InZn₂LiS₄ (I4̄2m, tetragonal) / perturbation theory (r2SCAN) / high-frequency dielectric constant used as input to AMSET 5.1
MgTe (F-43m), temperature: 600, bands: hse06, carriers: electrons, doping: 19 / perturbation theory (r2SCAN) / high-frequency dielectric constant used as input to AMSET 5.0
ZnBaO₂ (P3₁21, trigonal) / perturbation theory (r2SCAN) / high-frequency dielectric constant used as input to AMSET 3.9
RhGeTe (Pbca) / perturbation theory (r2SCAN) / high-frequency dielectric constant used as input to AMSET 22.7